Simulation summary

compound; space group; theory; remark; result
Ti₂Co₃Ni₂Al₃; P4mm, no. 99; WC; -; magnetic moment 0.00 μB per formula unit
C₇H₇Cl₂CuN₇; P1̄, no. 2; HSE06+D3(BJ); -; magnetic moment 1.00 μB/formula unit
Ta₂Cr₃Os; P6₃/mmc, no. 194; r²SCAN; -; total spin moment per formula unit 0.00 μB
MnCdB₄H₁₆; Cmm2, no. 35; GGA-PBEsol; another spin order may be lower; magnetic moment 5.00 μB per formula unit
Nb2FeB2; P4/mbm; HSE; other calculations of this phase find no net moment; magnetic moment 2.41 μB per formula unit
hafnium(IV) carbonate; Pa3̄, no. 205; r²SCAN; -; net moment 0.00 μB/formula unit
MoTlO₄; Cmmm, no. 65; DFT-LDA; another spin order may be lower; net moment per formula unit 0.75 μB
Cu₇RuV₈O₃₂; P1, no. 1; r²SCAN+U+rVV10; the magnetic order is undecided; total spin moment 4.98 μB/formula unit
Cs2HgS2; C2/m; r²SCAN+rVV10; -; total magnetic moment per formula unit 0.00 μB
ZnPdScF₇; P1̄, no. 2; r²SCAN; -; net magnetic moment 0.00 μB/formula unit
K₂BaOsO₆; Fm3̄m, no. 225; r²SCAN; -; magnetic moment per formula unit 0.00 μB
InSn2Se4; R-3m; optB86b-vdW; -; net moment per formula unit 0.00 μB
YZrCu₂As₃; R3m, no. 160; r²SCAN; -; magnetic moment 0.00 μB per formula unit
HoAgTe2; I41/amd; GGA-PBEsol; another spin order may be lower; magnetic moment per formula unit 3.75 μB
tin dibromide; P3̄m1, no. 164; r²SCAN+rVV10; -; magnetic moment 0.00 μB per formula unit
CaTiZnGa; F4̄3m, no. 216; TPSS; another spin order may be lower; total magnetic moment per formula unit 1.10 Bohr magnetons
Pt₂InSe₃; R3̄m, no. 166; r²SCAN; -; net moment per formula unit 0.00 μB
Cu₂SCl; I4̄2d, no. 122; r²SCAN; -; net magnetic moment 0.00 μB per formula unit
potassium vanadium trioxide; Pbcm, no. 57; r²SCAN; -; total magnetic moment 0.00 μB/formula unit
Li3AlTe3; Cmc21; r²SCAN+rVV10; -; magnetic moment 0.00 μB/formula unit
Co3Fe; P-3m1; r²SCAN; another spin order may be lower; total magnetic moment 8.08 μB per formula unit
ScBiFe2O6; R3; revTPSS; -; total magnetic moment 0.00 μB per formula unit
LiBiSiO5; Cc; r²SCAN; -; magnetic moment per formula unit 0.00 μB
Na₂AgSbS₄; I4̄, no. 82; r²SCAN; -; magnetic moment per formula unit 0.00 μB
Rb₂MoF₇; Pmn2₁, no. 31; r²SCAN+U; -; net magnetic moment 1.0 μB/formula unit
Hf3Zr9O4; R32; r²SCAN+rVV10; -; total magnetic moment per formula unit 0.00 Bohr magnetons
ZrFe6Ga6; Immm; r²SCAN; -; total spin moment 13.93 μB per formula unit
Hf3Te; P4/nmm; r²SCAN+rVV10; -; net magnetic moment 0.00 μB per formula unit
murdochite-type Ni6MnO8; Fm-3m; r²SCAN; the magnetic order is undecided; total magnetic moment 3.0 μB per formula unit
MgZr3N; Pmn21; r²SCAN; -; magnetic moment 0.00 μB per formula unit
RuPo₂; Pa3̄, no. 205; r²SCAN; -; magnetic moment per formula unit 0.00 μB
Hf₄CoAg; F4̄3m, no. 216; r²SCAN; the magnetic order is undecided; net magnetic moment 0.20 μB per formula unit